Calculated properties

With HSE06 with independent particles, at 589 nm, we obtain for tetragonal RbAlF4 [P4/mbm] (wavelength: 589) a refractive index n at 589 nm from the HSE06 band structure (below the direct band gap) of 1.41 and a HSE06 birefringence at 589 nm (if below the direct band gap) of 0.008.